Calculated properties

Crystal	Symmetry	Theory	Remark	Result
Hf₂SiGeO₈	P-4m2, No. 115	MACE-MPA-0+D3(BJ) (machine-learned potential)	-	unit cell volume 291.6 Å³; number of formula units Z 1
zirconium titanate (ZrTiO₄)	Cm, No. 8	rigid-ion Morse (force field)	doubtful	volume of the unit cell 333.1 Å³; number of atoms in the cell 24
Li₄Si₂H	Cmmm, No. 65	r2SCAN meta-GGA	-	unit cell volume (14 atoms) 181.6 Å³; volume per atom 12.97 Å³
Y₆MoO₁₂	R-3, No. 148	r2SCAN meta-GGA	-	unit cell volume (hexagonal axes, 57 atoms) 767.8 Å³; volume per atom 13.47 Å³
Mg2Zn4S3Te3	P3m1	SG4	-	conventional cell volume 295.8 Å³; number of formula units Z 1
GdTbO₂Br₂	P4mm, No. 99	r2SCAN+rVV10	-	cell volume V (6 atoms) 121.4 Å³; volume per atom 20.23 Å³
WMoS₂Se₂	Pm, No. 6	PBE+D3(BJ)	-	unit cell volume 223.2 Å³; number of formula units Z 2; volume per atom 18.60 Å³
SrCoSiH	P4/nmm, No. 129	r2SCAN meta-GGA	-	volume of the conventional unit cell 133.2 Å³; number of atoms in the cell 8
SnGeSe₂	Pmn2₁, No. 31	rev-vdW-DF2	-	cell volume V (8 atoms) 202.5 Å³; volume per atom 25.32 Å³
W2CSe2	R-3m	rVV10	-	conventional cell volume (hexagonal axes) 263.1 Å³; number of formula units Z 3
indium (In)	Cmcm, No. 63	DFT (PBEsol)	-	unit cell volume 103.1 Å³; number of atoms in the cell 4
TlThF₅	P2₁/c, No. 14	r2SCAN+rVV10	-	conventional cell volume 446.3 Å³; number of formula units Z 4
HfCuSiP	P4/nmm, No. 129	DFT (PBEsol)	-	volume of the unit cell (8 atoms) 116.4 Å³
Hf₃Zr₂Hg₂C₂N₂	R-3m, No. 166	r2SCAN meta-GGA	-	unit cell volume (hexagonal axes) 490.1 Å³; number of formula units Z 3; volume per atom 14.85 Å³
Ir₂NiGa	P4/mmm, No. 123	HSE06 hybrid DFT	-	cell volume (4 atoms) 51.73 Å³
InRhVO6	P21	r2SCAN meta-GGA	-	cell volume (36 atoms) 438.1 Å³
tungsten (W)	Pm-3n, No. 223	DFT (PBE)	-	unit cell volume (8 atoms) 131.0 Å³
CdInS₂Br	C2/m, No. 12	DFT (PBE)	-	cell volume (Z = 4) 505.3 Å³
CaBiZnO₂(PO₄)	Pnma, No. 62	r2SCAN meta-GGA	-	volume of the unit cell 534.4 Å³; number of atoms in the cell 40; volume per atom 13.36 Å³
TiMo₃Co₈	P-4m2, No. 115	EAM (force field)	-	cell volume V 156.7 Å³; number of atoms in the cell 12
Ni₂AgSn₂	P3m1, No. 156	PET-OMat-S (machine-learned potential)	-	cell volume V (5 atoms) 86.89 Å³
Sc₂GaSi	Amm2, No. 38	r2SCAN meta-GGA	-	cell volume (8 atoms) 152.1 Å³
TiMo₅	Cmmm, No. 65	WC	-	conventional cell volume (12 atoms) 185.2 Å³
Cs₃GaAs₂	C2/c, No. 15	PBEsol+D3(BJ)	-	conventional cell volume (24 atoms) 963.0 Å³
LaFe₂Ga	P6₃/mmc, No. 194	PET-OMat-S (machine-learned potential)	-	cell volume V 154.5 Å³; number of formula units Z 2
HfMoP₂	Imm2, No. 44	DFT (PBE)	-	unit cell volume 129.2 Å³; number of formula units Z 2; volume per atom 16.15 Å³
TlBe₃₁PTe₃₁	Cm, No. 8	r2SCAN meta-GGA	-	cell volume 2926 Å³; number of atoms in the cell 128
zirconium germanate (ZrGeO₄)	I4₁md, No. 109	MACE-MPA-0 (machine-learned potential)	-	cell volume V (24 atoms) 277.7 Å³
Be₂SnZn₂Se₅	Imm2, No. 44	PET-OMat-S+D3(BJ) (machine-learned potential)	-	unit-cell volume 433.9 Å³; number of atoms in the cell 20
BaCaV₂Ni₂Sb₄	C222, No. 21	PET-OMat-S (machine-learned potential)	-	unit cell volume (20 atoms) 474.6 Å³
tetragonal zircon BVO	I4₁/amd, No. 141	DFT-LDA	-	conventional cell volume (Z = 4) 329.4 Å³
potassium ferrite (KFeO₂)	I-42d, No. 122	HSE06 hybrid DFT	-	cell volume 254.7 Å³; number of formula units Z 4; volume per atom 15.92 Å³